When MnFeIr6 (P4/mmm) is calculated with r²SCAN (remark: metallic, and in good metals electrons carry most of the heat), the bulk modulus divided by modulus of rigidity is 1.80, the longitudinal elastic wave velocity (vl) is 5.20 km/s, the speed of sound (transverse waves) is 2.94 km/s, the average acoustic velocity is 3.27 km/s, the Debye temp. is 405 K and the minimum lattice thermal conductivity is 1.1 W/m·K.